Ag1 Ba1 In4 Pd2 (R$\bar{3}$m) | r²SCAN | resistivity times mean free path along worst axis 36.7 ×10⁻¹⁶ Ω m²
Ag3 Mg2 Sr1 (Cmcm) | r²SCAN | resistivity times mean free path along worst axis 22.9 ×10⁻¹⁶ Ω m²
Ba2AgCo3F12 (C2/m) | r2SCAN+U | Curie temperature 25 K | mean field temperature 57 K | Curie Weiss temperature -76 K | magnon bandwidth 12 meV | spin wave stiffness 59 meV Å² | exchange stiffness 0.19 pJ/m
amorphous Te$_{54}$As$_{19}$Se$_{18}$Ge$_{9}$ | r2SCAN+rVV10 (remark: a learned potential made the glass) | density 5.248 g/cm³ | Young's modulus 19.659 GPa | mean coordination 2.490 | mean bond length 2.629 Å | formation energy 0.042 eV/atom
I6 O18 Sn1 Sr1 (R$\bar{3}$) | r²SCAN | field gradient Vzz (Sr) 5.75 ×10²¹ V/m² | field gradient's asymmetry (Sr) 0.00 | quadrupole coupling size (Sr) 42.4 MHz | highest NQR line (Sr) 7.07 MHz | field gradient Vzz (Sn) -1.10 ×10²¹ V/m² | field gradient's asymmetry (Sn) 0.00
AuSn2Sb (R3m) | r2SCAN+rVV10 | mean Bader charge (Au) -0.81 e | mean Bader charge (Sn) 0.55 e | mean Bader charge (Sb) -0.30 e
C$_{2}$H$_{7}$GdO$_{8}$S (P$\bar{1}$) | r2SCAN+rVV10 | calculated band gap 4.75 eV
c-sodium tetraselenophosphate | r²SCAN (remark: signs depend on the cell's orientation) | electrons' part of the Pockels coefficient (r41) -3.79 pm/V